Q: What does r²SCAN give for RbZnP (P6₃/mmc)?
A: The unit cell volume is 156.6 Å³, the number of formula units Z is 2 and the volume per atom is 26.10 Å³.

Task: estimate the PBE+U result for GdLaCu₄Sn₄ (P4mm).
Answer: unit cell volume 214.6 Å³ and number of atoms in the cell 10

Q: What does r2SCAN+U give for Rb₄Ni₃F₁₂ (P2/m)?
A: The unit cell volume is 301.5 Å³ and the number of formula units Z is 1.

Task: estimate the r²SCAN result for K3SbO4 (Pmn21).
Answer: unit cell volume 351.0 Å³ and number of formula units Z 2